Calculated properties

Calculations on SrIn₂ [P6₃/mmc, #194] with r²SCAN with spin–orbit coupling (remark: The undoped crystal's own electrons and holes change the coefficient by 10 μV/K or more up to 10²⁰ per cm³ at 300 K, up to 10²⁰ at 600 K and up to 10²⁰ at 900 K, and the second set's often at heavier doping and lower temperature too. Those values, of which some even have their sign reversed, hang on the overlap, and on giving electrons and holes the same relaxation time. r2SCAN can close a real gap. HSE06 gives these bands no gap) yield an undoped electrical conductivity over relaxation time at 300 K of 49 ×10¹⁸ per Ω m s, an undoped electrical conductivity over relaxation time at 600 K of 51 ×10¹⁸ per Ω m s and an undoped electrical conductivity over relaxation time at 900 K of 57 ×10¹⁸ per Ω m s.
Calculations on SrPbSSe [R3m, #160] with r2SCAN meta-GGA yield a volume per atom of 28.8 A^3/atom.